{"formula": "MgCoBO4", "sg": "Pnma", "case": "Al on Mg's site", "xc": "r2SCAN with HSE06 band edges", "PL band width W(300 K) for hole capture by the 0 state [eV]": 0.48}
{"formula": "TaVO5", "sg": "P21/c", "case": "N on O's site, site 4e at 0.2 0.25 0.37", "xc": "r2SCAN with HSE06 band edges", "emission FWHM at 300 K for electron capture in charge state 0 [eV]": 0.70}
{"formula": "chalcopyrite AgInS2", "sg": "I-42d", "case": "Fe on In's site", "xc": "HSE06", "PL band width W(300 K) for hole capture by the -1 state [eV]": 0.28}
{"formula": "ferroelectric LiNbO3", "sg": "R3c", "case": "zirconium replacing lithium", "xc": "DD-RSH-CAM", "PL band width W(300 K) for hole capture by the +2 state [eV]": 0.64}
{"formula": "CuInSiS4", "sg": "I-4", "case": "magnesium replacing indium", "xc": "r2SCAN with HSE06 band edges", "remark": "further charges may be stable", "emission FWHM at 300 K for electron capture in charge state 0 [eV]": 0.27}
{"formula": "InAl3P4", "sg": "P-43m", "case": "phosphorus-on-aluminum antisite defect", "xc": "HSE06", "PL band width W(300 K) for hole capture by the +1 state [eV]": 0.33}
{"formula": "Li2ScIO6", "sg": "R3", "case": "magnesium replacing scandium", "xc": "r2SCAN with HSE06 band edges", "remark": "further charges may be stable", "emission FWHM at 300 K for electron capture in charge state 0 [eV]": 0.75}
{"formula": "WOF4", "sg": "I4", "case": "fluorine vacancy", "xc": "r2SCAN+rVV10 with HSE06 band edges", "PL band width W(300 K) for hole capture by the 0 state [eV]": 0.74}
{"formula": "TbPO4", "sg": "I41/amd", "case": "Mg on Tb's site", "xc": "r2SCAN with HSE06 band edges", "remark": "further charges may be stable", "emission FWHM at 300 K for electron capture in charge state 0 [eV]": 0.75}
{"formula": "2H-WS2", "case": "chromium replacing tungsten", "xc": "HSE06", "emission FWHM at 300 K for electron capture in charge state 0 [eV]": 0.21}
{"formula": "β-Li3TaO4", "case": "lithium vacancy, at (0.19, 0.12, 0.89), Wyckoff 8f", "xc": "r2SCAN with HSE06 band edges", "emission FWHM at 300 K for electron capture in charge state 0 [eV]": 0.81}
{"formula": "tilasite (CaMg(AsO4)F)", "case": "nitrogen replacing oxygen, at (0.11, 0.22, 0.62), Wyckoff 8f", "xc": "r2SCAN with HSE06 band edges", "emission FWHM at 300 K for electron capture in charge state 0 [eV]": 0.82}
{"formula": "2H-WSe2", "case": "silver replacing tungsten", "xc": "HSE06", "emission FWHM at 300 K for electron capture in charge state 0 [eV]": 0.18}
{"formula": "titanite (CaTiSiO5)", "sg": "C2/c", "case": "interstitial hydrogen atom", "xc": "r2SCAN with HSE06 band edges", "remark": "further charges may be stable", "PL band width W(300 K) for hole capture by the 0 state [eV]": 0.72}
{"formula": "BiCuW2O8", "sg": "P-1", "case": "magnesium replacing copper", "xc": "r2SCAN with HSE06 band edges", "remark": "further charges may be stable", "PL band width W(300 K) for hole capture by the 0 state [eV]": 0.55}
{"formula": "smithsonite (ZnCO3)", "case": "europium replacing zinc", "xc": "r2SCAN with HSE06 band edges", "PL band width W(300 K) for hole capture by the 0 state [eV]": 0.59}